Q: What does r2SCAN give for Ra2Sc2O5 (P4/mmm)?
A: The unit cell volume (9 atoms) is 147.9 Å³.

Task: estimate the r2SCAN+rVV10 result for Br$_5$Fr$_2$I (P2$_1$/m).
Answer: cell volume V 649.8 Å³ and number of atoms in the cell 16

Task: estimate the r2SCAN+D3(BJ)-ATM result for PtS$_2$Se$_2$Ti (P2/m).
Answer: volume of the unit cell 126.5 Å³ and number of atoms in the cell 6

Q: What does HSE06 give for Mo$_4$TaZr (F-43m)?
A: The volume of the conventional unit cell (24 atoms) is 417.3 Å³.

Task: estimate the r2SCAN result for MgO$_4$Ti$_2$ (P4$_1$2$_1$2).
Answer: volume of the unit cell (Z = 4) 305.2 Å³ and volume per atom 10.90 Å³

Task: estimate the HSE06 result for IrRuSi (Pnma).
Answer: unit cell volume (Z = 4) 156.4 Å³

Q: What does r2SCAN give for KO$_3$Os (Pm-3m)?
A: The cell volume is 58.95 Å³ and the number of formula units Z is 1.

Task: estimate the r2SCAN+rVV10 result for Br$_6$GaNb (R-3).
Answer: cell volume (hexagonal axes) 712.1 Å³ and number of formula units Z 3